First-principles data

1. orthorhombic TeO₂ (space group No. 43), Sb atom occupying a Te lattice site, in the growth that favours it most: r²SCAN with HSE06 band edges formation energy with Fermi level in mid gap 0.57 eV
2. monoclinic IrP₂ (space group No. 14), Ir vacancy, in the growth that favours it most: r²SCAN with HSE06 band edges (remark: further charges may be stable) formation energy with Fermi level in mid gap 4.86 eV
3. orthorhombic LiSi₂N₃ (space group No. 36), N self-interstitial, in the growth that favours it most: r²SCAN with HSE06 band edges formation energy with Fermi level in mid gap 5.74 eV
4. wurtzite ZnO (space group P63mc), P on Zn's site, in the growth that favours it most: r²SCAN with HSE06 band edges (remark: further charges may be stable) formation energy with Fermi level in mid gap -1.38 eV
5. stannite ZnCu₂GeS₄, F atom occupying a S lattice site, in the growth that favours it most: r²SCAN with HSE06 band edges formation energy with Fermi level in mid gap 1.58 eV
6. monoclinic ZrSe₃ (space group No. 11), F atom occupying a Se lattice site, site 2e at 0.74 0.25 0.45, in the growth that favours it most: r²SCAN+rVV10 with HSE06 band edges (remark: further charges may be stable) formation energy with Fermi level in mid gap 1.28 eV
7. kesterite ZnAg₂SiSe₄, Li atom occupying a Zn lattice site, in the growth that favours it most: r²SCAN with HSE06 band edges formation energy with Fermi level in mid gap -0.03 eV
8. triclinic CuC₃NH₄I (space group No. 2), Cu vacancy, in equilibrium with the phases into which the crystal would decompose: r²SCAN+rVV10 with HSE06 band edges formation energy with Fermi level in mid gap 0.59 eV
9. tetragonal Al₂CS (space group No. 115), C-on-Al antisite defect, in the growth that favours it most: r²SCAN with HSE06 band edges formation energy with Fermi level in mid gap 2.72 eV
10. rhombohedral MgLa₂GeO₆ (space group No. 148), Mg vacancy, in the growth that favours it most: r²SCAN with HSE06 band edges (remark: further charges may be stable) formation energy with Fermi level in mid gap 0.04 eV
11. Zn3GaAlSe6 (space group R3), Mg on Al's site, in the growth that favours it most: r²SCAN with HSE06 band edges (remark: further charges may be stable) formation energy with Fermi level in mid gap 0.03 eV
12. orthorhombic La₃BO₃N₂ (space group No. 62), La vacancy, site 4c at 0.13 0.25 0.73, in the growth that favours it most: r²SCAN with HSE06 band edges formation energy with Fermi level in mid gap 6.03 eV
13. tetragonal ZnYAsO (space group No. 129), Mg atom occupying an Y lattice site, in the growth that favours it most: r²SCAN with HSE06 band edges formation energy with Fermi level in mid gap 0.63 eV
14. CdZn4Te4Se (space group Imm2), interstitial H, in the growth that favours it most: r²SCAN+rVV10 with HSE06 band edges formation energy with Fermi level in mid gap 2.20 eV
15. orthorhombic Sr₂GeO₄ (space group No. 33), F atom occupying an O lattice site, site 4a at 0.14 0.33 0.61, in the growth that favours it most: r²SCAN with HSE06 band edges formation energy with Fermi level in mid gap 0.56 eV
16. CoBO3 (space group R-3c), C on O's site, in equilibrium with the phases into which the crystal would decompose: r²SCAN with HSE06 band edges (remark: further charges may be stable) formation energy with Fermi level in mid gap 7.33 eV